C16H10N4O4 (P-1); r²SCAN+rVV10; volume: 11 Å³ per atom
Li7H5O (Cmcm); DFT-r2SCAN; volume: 8 Å³ per atom